Task: estimate the rev-vdW-DF2 result for WRuCoNi intermetallic in Pmmm.
Answer: density of states within about 0.2 eV of the Fermi energy 0.720 states/eV per atom, Fermi-surface average of vF 2.779 10⁵ m/s, degree of spin polarisation around EF -28.36 % and largest local magnetic moment (spin contribution) 0.570 Bohr magnetons